According to r²SCAN, NaBa3Ge4 [Pmm2] has a total spin moment of 0.00 μB/formula unit. At the r²SCAN level, CsKCoH$_3$ [P-1] (remark: the magnetic order is undecided) shows a total spin moment of 0.00 μB/formula unit.